First-principles data

BaPt [P6$_3$/mmc] was studied in r2SCAN meta-GGA, where its DOS at E$_F$ with SOC equals 0.26 per eV per atom. Ta3Zn3C [Fd-3m] was studied in r2SCAN meta-GGA, where its DOS at E$_F$ with SOC equals 0.32 per eV per atom and its cohesive energy with SOC equals 5.34 eV per atom. Within r2SCAN meta-GGA, Ba$_6$RhAu$_2$O [P2$_1$/c] is found to have a DOS at E$_F$ with SOC of 0.65 per eV per atom. Within r2SCAN meta-GGA, AcNiH$_4$ [P2$_1$/m] is found to have a DOS at E$_F$ with SOC of 0.13 per eV per atom. Within r2SCAN meta-GGA, Mg5Ni6Sn [Cmmm] is found to have a DOS at E$_F$ with SOC of 0.55 per eV per atom. La2Y3Au2 [C2/m] was studied in r2SCAN meta-GGA, where its DOS at E$_F$ with SOC equals 0.93 per eV per atom. Within r2SCAN meta-GGA, LaPtIn$_5$ [P4/mmm] is found to have a DOS at E$_F$ with SOC of 0.40 per eV per atom. Within r2SCAN meta-GGA, SrAu$_3$Si [P4/nmm] is found to have a DOS at E$_F$ with SOC of 0.44 per eV per atom. YPt$_7$Sb$_2$ [I4/mmm] was studied in r2SCAN meta-GGA, where its DOS at E$_F$ with SOC equals 0.29 per eV per atom. Within r2SCAN meta-GGA, La2TaNbN5 [Cmc21] is found to have a DOS at E$_F$ with SOC of 0.31 per eV per atom and a cohesive energy with SOC of 6.51 eV per atom. Within r2SCAN+rVV10, CdAlSbPo [R3m] is found to have a DOS at E$_F$ with SOC of 0.001 per eV per atom. Ca$_3$Ir$_2$Ge$_3$ [Cmcm] was studied in r2SCAN meta-GGA, where its DOS at E$_F$ with SOC equals 0.51 per eV per atom.